PBEsol predicts that Cu2ZnIn2Se4S (space group Cm) has a bulk modulus of 65 GPa.